Calculated properties

| Crystal | Symmetry | Case | Functional | Result |
|---|---|---|---|---|
| Tb2Ni2Zn | Immm | - | r²SCAN | reflectance at 450 nm 55 %; reflectance at 550 nm 54 %; reflectance at 633 nm 55 %; reflectance at 650 nm 55 % |
| 1T-TaSe₂–single-layer platinum disulfide interface | - | - | r2SCAN+rVV10 | unrelaxed work of separation W_sep 0.334 J m-2; interlayer distance 3.04 Å; work function Φ of the contact 4.83 eV; change in E_vac after adding the 2D layer 0.248 eV |
| In₂Au₃Sb | Cmcm, orthorhombic | - | r²SCAN | ε2 at 0.5 eV excluding the intraband (Drude) term 100; ε2 at 0.75 eV excluding the intraband (Drude) term 71; ε2 at 1 eV excluding the intraband (Drude) term 65; ε2 at 1.25 eV excluding the intraband (Drude) term 52; ε2 at 1.5 eV excluding the intraband (Drude) term 35; ε2 at 2 eV excluding the intraband (Drude) term 20 |
| ordered MgGa₀.₅Al₀.₅ | P2₁/m, monoclinic | - | r²SCAN | colour parameter L* 87; a* (CIELAB colour) -2; CIE 1976 b* coordinate -4; CIELAB chroma 5 |
| TiMgLa₂O₆ | C2/m, monoclinic | - | r²SCAN | per-atom electron population of the occupied O(2p) states 4.9; DOS-weighted average of E − E_VBM over occupied O 2p states -1.85 eV |
| Al₂Ga₃N₂P₃ | I4̄m2, tetragonal | - | PET-MAD-S 1.6 (machine-learned potential) | compression modulus 111 GPa |
| Ag₂VO₈P₂(100) | P2₁/c, monoclinic | outermost layer O (out of AgO), subsurface Ag (out of AgO) and OP | r2SCAN+U | sphere-integrated magnetic moment of the topmost vanadium atoms 0.76 μB |
| HgCs₂BrCl₃ | Immm, orthorhombic | - | r2SCAN+rVV10 | EFG tensor eigenvalue Vzz for Cs -2.11 ×10²¹ V/m²; quadrupole asymmetry parameter for cesium 0.21; magnitude of the Cs quadrupole coupling constant 0.175 MHz; highest Cs NQR frequency 0.037 MHz; EFG tensor eigenvalue Vzz for Br 31.7 ×10²¹ V/m²; quadrupole asymmetry parameter for bromine 0.07 |